First-principles data

cubic InPt₄La (F4̄3m)
functional: r2SCAN
heat of formation: -0.90 eV atom⁻¹

monoclinic sodium indium double tungstate (NaInW₂O₈) (P2/c)
functional: r2SCAN
heat of formation: -2.26 eV atom⁻¹

NaTlSr2I6 (R3)
functional: r2SCAN+rVV10
heat of formation: -1.57 eV atom⁻¹

tetragonal PdZr₂Si₂ (P4/mbm)
functional: r2SCAN
heat of formation: -0.96 eV atom⁻¹